Calculated properties

Q: What does r²SCAN give for La₄Y₃ (space group I4/mmm)?
A: The formation enthalpy is 0.0 eV atom⁻¹.